* Zr3Ti2Si3 (P63/mcm): DFT-r2SCAN Zr 4d PDOS at E$_{F}$ (states/eV/Zr atom) 0.43, Ti 3d PDOS at E$_{F}$ (states/eV/Ti atom) 0.78, Si 3p PDOS at E$_{F}$ (states/eV/Si atom) 0.055
* Ti$_{2}$V$_{3}$Mn (R$\bar{3}$m, No. 166): DFT-r2SCAN Ti 3d PDOS at E$_{F}$ (states/eV/Ti atom) 1.04, V 3d PDOS at E$_{F}$ (states/eV/V atom) 1.11, Mn 3d PDOS at E$_{F}$ (states/eV/Mn atom) 0.34
* Bi2AlTi8 (C2/m, no. 12): DFT-r2SCAN Ti 3d PDOS at E$_{F}$ (states/eV/Ti atom) 0.62, Al 3p PDOS at E$_{F}$ (states/eV/Al atom) 0.11, Bi 6s PDOS at E$_{F}$ (states/eV/Bi atom) 0.016, Bi 6p PDOS at E$_{F}$ (states/eV/Bi atom) 0.11
* LaRhCuP2 (I-4m2): DFT-r2SCAN La 5d PDOS at E$_{F}$ (states/eV/La atom) 0.34, La 4f PDOS at E$_{F}$ (states/eV/La atom) 0.078, Rh 4d PDOS at E$_{F}$ (states/eV/Rh atom) 0.43, Cu 3d PDOS at E$_{F}$ (states/eV/Cu atom) 0.10, P 3p PDOS at E$_{F}$ (states/eV/P atom) 0.20
* LaAuSb$_{2}$ (P4/nmm, No. 129): r2SCAN+rVV10 La 5d PDOS at E$_{F}$ (states/eV/La atom) 0.18, La 4f PDOS at E$_{F}$ (states/eV/La atom) 0.073, Au 5d PDOS at E$_{F}$ (states/eV/Au atom) 0.058, Sb 5s PDOS at E$_{F}$ (states/eV/Sb atom) 0.024, Sb 5p PDOS at E$_{F}$ (states/eV/Sb atom) 0.28
* Ti$_{6}$Nb$_{2}$Al (C2/m, No. 12): DFT-r2SCAN Ti 3d PDOS at E$_{F}$ (states/eV/Ti atom) 1.02, Nb 4d PDOS at E$_{F}$ (states/eV/Nb atom) 0.84, Al 3p PDOS at E$_{F}$ (states/eV/Al atom) 0.24
* Ca$_{2}$Pt$_{3}$Sb (R$\bar{3}$m, No. 166): DFT-r2SCAN Ca 3d PDOS at E$_{F}$ (states/eV/Ca atom) 0.24, Pt 5d PDOS at E$_{F}$ (states/eV/Pt atom) 0.21, Sb 5s PDOS at E$_{F}$ (states/eV/Sb atom) 0.052, Sb 5p PDOS at E$_{F}$ (states/eV/Sb atom) 0.26
* BaAu$_{4}$Ga$_{2}$Al (R$\bar{3}$m, No. 166): DFT-r2SCAN Ba 5d PDOS at E$_{F}$ (states/eV/Ba atom) 0.45, Au 5d PDOS at E$_{F}$ (states/eV/Au atom) 0.072, Ga 4s PDOS at E$_{F}$ (states/eV/Ga atom) 0.087, Ga 4p PDOS at E$_{F}$ (states/eV/Ga atom) 0.30, Al 3p PDOS at E$_{F}$ (states/eV/Al atom) 0.26
* Mo$_{2}$RhIr$_{5}$ (Amm2, No. 38): DFT-r2SCAN Mo 4d PDOS at E$_{F}$ (states/eV/Mo atom) 0.67, Rh 4d PDOS at E$_{F}$ (states/eV/Rh atom) 0.60, Ir 5d PDOS at E$_{F}$ (states/eV/Ir atom) 0.48
* ZnAl4 (I4/m): DFT-r2SCAN Zn 3d PDOS at E$_{F}$ (states/eV/Zn atom) 0.018, Al 3p PDOS at E$_{F}$ (states/eV/Al atom) 0.26
* CaMg$_{3}$Cu$_{8}$ (R3m, No. 160): DFT-r2SCAN Ca 3d PDOS at E$_{F}$ (states/eV/Ca atom) 0.56, Cu 3d PDOS at E$_{F}$ (states/eV/Cu atom) 0.095
* CaCuSi$_{3}$ (I4mm, No. 107): DFT-r2SCAN Ca 3d PDOS at E$_{F}$ (states/eV/Ca atom) 0.10, Cu 3d PDOS at E$_{F}$ (states/eV/Cu atom) 0.045, Si 3p PDOS at E$_{F}$ (states/eV/Si atom) 0.17
* V3CoN (Cmcm): DFT-r2SCAN V 3d PDOS at E$_{F}$ (states/eV/V atom) 0.82, Co 3d PDOS at E$_{F}$ (states/eV/Co atom) 0.44, N 2p PDOS at E$_{F}$ (states/eV/N atom) 0.039
* La$_{8}$CoRuPd$_{2}$ (P2/m, No. 10): DFT-r2SCAN La 5d PDOS at E$_{F}$ (states/eV/La atom) 1.13, La 4f PDOS at E$_{F}$ (states/eV/La atom) 0.11, Co 3d PDOS at E$_{F}$ (states/eV/Co atom) 0.28, Ru 4d PDOS at E$_{F}$ (states/eV/Ru atom) 0.20, Pd 4d PDOS at E$_{F}$ (states/eV/Pd atom) 0.10
* Y6Rh5In (Immm): DFT-r2SCAN Y 4d PDOS at E$_{F}$ (states/eV/Y atom) 0.40, Rh 4d PDOS at E$_{F}$ (states/eV/Rh atom) 0.47, In 5s PDOS at E$_{F}$ (states/eV/In atom) 0.062, In 5p PDOS at E$_{F}$ (states/eV/In atom) 0.48
* alpha-ThC$_{2}$ (C2/c, No. 15): DFT-r2SCAN Th 6d PDOS at E$_{F}$ (states/eV/Th atom) 0.31, Th 5f PDOS at E$_{F}$ (states/eV/Th atom) 0.28, C 2p PDOS at E$_{F}$ (states/eV/C atom) 0.19